Computed values

hexagonal W₂GaC (tungsten gallium carbide) in No. 194; DFT-r2SCAN; unit cell volume: 105.9 Å³; number of formula units Z: 2
monoclinic Al₄P₂AsSb in No. 6; PBE+D3(BJ); unit cell volume: 183.4 Å³; number of formula units Z: 1; volume per atom: 22.93 Å³
rutile germanium oxide; SevenNet-0 (machine-learned potential); cell volume V (6 atoms): 58.49 Å³
cubic intermetallic SrLaZnIn in No. 216; DFT-r2SCAN; unit cell volume (Z = 4): 484.3 Å³
L12 TaCo₃ in No. 221; PET-OMAD-S (machine-learned potential); volume of the conventional unit cell (4 atoms): 46.20 Å³
rhombohedral copper gallium ditelluride in No. 166; DFT (LDA); unit cell volume (hexagonal axes, Z = 3): 253.5 Å³; volume per atom: 21.12 Å³
CuAlCl4 in I-4; Hartree-Fock; volume of the conventional unit cell: 422.4 Å³; number of atoms in the cell: 12
orthorhombic intermetallic Sr₃Ni₃Ga₈ in No. 71; DFT-r2SCAN; conventional cell volume: 541.2 Å³; number of atoms in the cell: 28; volume per atom: 19.33 Å³
monoclinic B₂NAs in No. 6; DFT-PBEsol; conventional cell volume (Z = 3): 121.5 Å³; volume per atom: 10.12 Å³
tetragonal CsRbTeF₄Br₂ in No. 119; HSE12; volume of the unit cell: 543.6 Å³; number of atoms in the cell: 18
tetragonal La₂Sc₂Bi₂P (lanthanum scandium bismuth phosphide) in No. 139; DFT-PBEsol; unit cell volume: 389.1 Å³; number of formula units Z: 2
triclinic La₆TcBr₁₀ (lanthanum technetium bromide) in No. 2; r²SCAN+rVV10; cell volume V (Z = 1): 600.1 Å³
tetragonal CdHfN₂ (cadmium hafnium nitride) in No. 141; PET-MAD-S 1.6 (machine-learned potential); volume of the unit cell (16 atoms): 201.7 Å³; volume per atom: 12.61 Å³
monoclinic CsCd₄P₂Bi in No. 12; PET-OMAD-S (machine-learned potential); unit-cell volume (Z = 2): 449.8 Å³
rhombohedral ScHf₂ZrC₃N in No. 160; DFT-r2SCAN; volume of the conventional unit cell (hexagonal axes): 298.8 Å³; number of atoms in the cell: 24
orthorhombic Mg₃HgS₂Se₂ in No. 25; DFT-PBEsol; unit cell volume: 199.4 Å³; number of atoms in the cell: 8; volume per atom: 24.92 Å³
GdBi2O4Br in P4/mmm; DFT-PBE; conventional cell volume: 145.8 Å³; number of atoms in the cell: 8; volume per atom: 18.22 Å³
trigonal CuSbPBr in No. 156; optB88-vdW; unit cell volume (Z = 1): 92.11 Å³; volume per atom: 23.03 Å³
orthorhombic molybdenum hemicarbide; DFT-r2SCAN; volume of the unit cell (Z = 4): 148.9 Å³
triclinic CuAg₃Ge₂S₄Te₂ in No. 1; SG4; unit cell volume: 277.1 Å³; number of atoms in the cell: 12
orthorhombic ScH₂Br in No. 29; DFT-r2SCAN; cell volume V: 255.8 Å³; number of formula units Z: 4
tetragonal ScCoRhSi₂ (scandium cobalt rhodium silicide) in No. 119; DFT-r2SCAN; volume of the unit cell: 144.6 Å³; number of atoms in the cell: 10; volume per atom: 14.46 Å³
orthorhombic intermetallic Sr₂Pt₃Al₅ in No. 36; DFT-r2SCAN; cell volume V (Z = 4): 792.0 Å³
TaRuCu in I4mm; PET-MAD-S 1.6 (machine-learned potential); unit cell volume (6 atoms): 86.76 Å³
trigonal ordered Sn₀.₅Si₀.₅C₃ in No. 156; DFT-PBEsol; cell volume V (8 atoms): 73.73 Å³
trigonal intermetallic MgLaAu₂Zn₂ in No. 164; DFT-PBEsol; unit cell volume: 119.5 Å³; number of atoms in the cell: 6
Ca2VO4 in Pbam; r²SCAN+U; unit cell volume (14 atoms): 166.5 Å³
rhombohedral ordered Sn₀.₂₅Si₀.₇₅ in No. 166; GFN1-xTB (tight binding); unit cell volume (hexagonal axes, 24 atoms): 576.9 Å³
tetragonal SrInAlTe₄ (strontium indium aluminum telluride) in No. 125; DFT-r2SCAN; cell volume V: 501.1 Å³; number of formula units Z: 2; volume per atom: 35.79 Å³
monoclinic Ge₂BiSb₃Te₈ in No. 8; MACE-MPA-0 (machine-learned potential); unit cell volume (28 atoms): 957.8 Å³
monoclinic C₁₀H₄N₂S₂ in No. 14; r²SCAN+D4; unit cell volume (36 atoms): 442.4 Å³
orthorhombic TaMnB₂ (tantalum manganese boride) in No. 38; DFT-PBEsol; unit-cell volume: 77.76 Å³; number of atoms in the cell: 8